We ran r2SCAN+rVV10 on RbKIn2I4 (P2/m) and found that its unit cell volume is 350.2 Å³, its number of formula units Z is 1 and its volume per atom is 43.77 Å³.
We ran rMS-RPBEl on Pt3Ag5 (P4/mmm) and found that its unit cell volume is 129.9 Å³, its number of atoms in the cell is 8 and its volume per atom is 16.24 Å³.
When orthorhombic Ga<sub>3</sub>In<sub>3</sub>La<sub>2</sub>Y (Amm2, No. 38) is calculated with PET-OMAD-S (machine-learned potential), the unit-cell volume is 428.9 Å³ and the number of atoms in the cell is 18.
When hexagonal Cu<sub>2</sub>GaZr (P6<sub>3</sub>/mmc, No. 194) is calculated with r²SCAN, the cell volume V is 121.0 Å³, the number of formula units Z is 2 and the volume per atom is 15.12 Å³.
We ran r²SCAN on orthorhombic CaGe<sub>2</sub>Li (Pnma, No. 62) and found that its unit cell volume is 335.8 Å³ and its number of formula units Z is 4.
When rhombohedral GaN<sub>4</sub>Y<sub>3</sub> (R-3m, No. 166) is calculated with MACE-MPA-0 (machine-learned potential), the unit-cell volume (hexagonal axes, Z = 3) is 323.1 Å³.
We ran MACE-MPA-0 (machine-learned potential) on tetragonal GeHfO<sub>8</sub>Zr<sub>2</sub> (I-4, No. 82) and found that its cell volume (24 atoms) is 270.6 Å³.
We ran r²SCAN on cubic AgBa<sub>3</sub>NaTe<sub>3</sub> (Pm-3m, No. 221) and found that its unit cell volume (Z = 1) is 331.3 Å³.
When L12 FePt3 (Pm-3m) is calculated with PBEsol (remark: not the ground state), the unit-cell volume is 57.34 Å³, the number of atoms in the cell is 4 and the volume per atom is 14.33 Å³.
When MgScSe2I (I-4m2) is calculated with LAK, the volume of the unit cell (Z = 2) is 304.9 Å³.
When monoclinic indium(II) selenide is calculated with PET-OMAD-S+D3(BJ) (machine-learned potential) (remark: doubtful: it relaxed to a cell whose proportions differ from the given one's by over 8%), the unit cell volume is 190.1 Å³, the number of formula units Z is 4 and the volume per atom is 23.77 Å³.
When triclinic CuO<sub>6</sub>Y<sub>3</sub> (P-1, No. 2) is calculated with PBEsol, the unit cell volume is 126.4 Å³ and the number of atoms in the cell is 10.